Calculated properties

compound & space group & functional & result \\
\hline
praseodymium oxyselenide & P-3m1, No. 164 & r2SCAN & main component Vzz of the EFG tensor at O -1.53 ×10²¹ V/m²; ηQ(O) 0.00; O NQCC (absolute value) 0.950 MHz; O NQR frequency ν_NQR (highest line) 0.285 MHz; main component Vzz of the EFG tensor at Se 4.39 ×10²¹ V/m²; ηQ(Se) 0.00 \\
GaFe2La2 & Immm, No. 71 & r2SCAN & main component Vzz of the EFG tensor at Ga 5.74 ×10²¹ V/m²; ηQ(Ga) 0.20; Ga NQCC (absolute value) 23.7 MHz; Ga NQR frequency ν_NQR (highest line) 12.0 MHz \\
AuPd6Mn & P4/mmm, No. 123 & r2SCAN & main component Vzz of the EFG tensor at Mn -0.42 ×10²¹ V/m²; ηQ(Mn) 0.00; Mn NQCC (absolute value) 3.35 MHz; Mn NQR frequency ν_NQR (highest line) 1.00 MHz \\
CdCuLi2Cl6 & C2/c, No. 15 & r2SCAN+U & main component Vzz of the EFG tensor at Li -0.044 ×10²¹ V/m²; ηQ(Li) 0.36; Li NQCC (absolute value) 0.043 MHz; Li NQR frequency ν_NQR (highest line) 0.022 MHz; main component Vzz of the EFG tensor at Cu 18.8 ×10²¹ V/m²; ηQ(Cu) 0.48 \\
Pt4WV & P4/mmm, No. 123 & r2SCAN & main component Vzz of the EFG tensor at V -0.90 ×10²¹ V/m²; ηQ(V) 0.00 \\
AlInMnSe4 & I-4, No. 82 & r2SCAN+rVV10 & main component Vzz of the EFG tensor at Mn -0.142 ×10²¹ V/m²; ηQ(Mn) 0.04; Mn NQCC (absolute value) 1.14 MHz; Mn NQR frequency ν_NQR (highest line) 0.341 MHz; main component Vzz of the EFG tensor at In -0.50 ×10²¹ V/m²; ηQ(In) 0.06 \\
Ga9CuSc2 & P4/mmm, No. 123 & r2SCAN & main component Vzz of the EFG tensor at Sc 0.08 ×10²¹ V/m²; ηQ(Sc) 0.00; Sc NQCC (absolute value) 0.407 MHz; Sc NQR frequency ν_NQR (highest line) 0.087 MHz; main component Vzz of the EFG tensor at Cu 0.44 ×10²¹ V/m²; ηQ(Cu) 0.00 \\
Bi2CrZr6 & P-62m, No. 189 & r2SCAN & main component Vzz of the EFG tensor at Cr 3.80 ×10²¹ V/m²; ηQ(Cr) 0.00; Cr NQCC (absolute value) 13.8 MHz; Cr NQR frequency ν_NQR (highest line) 6.90 MHz; main component Vzz of the EFG tensor at Bi 4.91 ×10²¹ V/m²; ηQ(Bi) 0.00 \\
SnFe4Sb12 & Im-3, No. 204 & r2SCAN & main component Vzz of the EFG tensor at Fe 5.78 ×10²¹ V/m²; ηQ(Fe) 0.00; main component Vzz of the EFG tensor at Sn 0.00 ×10²¹ V/m²; main component Vzz of the EFG tensor at Sb -19.7 ×10²¹ V/m²; ηQ(Sb) 0.67; Sb NQCC (absolute value) 259 MHz \\
Mn2Cs3Cl2F5 & I4/mmm, No. 139 & r2SCAN+U & main component Vzz of the EFG tensor at Mn -3.44 ×10²¹ V/m²; ηQ(Mn) 0.00; Mn NQCC (absolute value) 27.4 MHz; Mn NQR frequency ν_NQR (highest line) 8.23 MHz; main component Vzz of the EFG tensor at Cl 7.39 ×10²¹ V/m²; ηQ(Cl) 0.00 \\
BiIn4Te3 & I4/mmm & r2SCAN+rVV10 & main component Vzz of the EFG tensor at Bi 3.16 ×10²¹ V/m²; ηQ(Bi) 0.00; Bi NQCC (absolute value) 32.2 MHz; Bi NQR frequency ν_NQR (highest line) 5.37 MHz \\
Ca3MgGa & Cmcm & r2SCAN & main component Vzz of the EFG tensor at Mg -0.35 ×10²¹ V/m²; ηQ(Mg) 0.02; Mg NQCC (absolute value) 1.69 MHz; Mg NQR frequency ν_NQR (highest line) 0.507 MHz; main component Vzz of the EFG tensor at Ga 0.82 ×10²¹ V/m²; ηQ(Ga) 0.03 \\